Calculated properties

DFT (r2SCAN) gives La2Ir3Al (R-3m, #166) an unscreened Drude plasma frequency ħω_p of 3.78 eV, an energy of the lowest plasmon mode of 12.77 eV, an opaque-surface solar absorptance α_sol of 44 %, a visible transmittance T_vis at a film thickness of 10 nm of 21 %, a spectral width of the hyperbolic regime of 0.00 eV and an average interband ε₂ between 800 and 2500 nm of 32.
DFT (r2SCAN) predicts that Ba3Sb2O7 (I4/mmm, #139) has an unscreened Drude plasma frequency ħω_p of 2.94 eV, an unscreened plasma energy (minimum over polarisation directions) of 0.15 eV, an energy of the lowest plasmon mode of 1.71 eV, an onset of interband transitions of 3.80 eV, a width of the transparency window above the plasmon of 2.10 eV and an opaque-surface solar absorptance α_sol of 58 %.